At the r²SCAN level, BeHgMnSe3 (Imm2, No. 44) (remark: not the ground state) shows a magnetic moment of 5.00 μB per formula unit.
At the r2SCAN+U level, Co3Sb(PO4)4 (Pm, No. 6) shows a total magnetic moment per formula unit of 0.00 μB.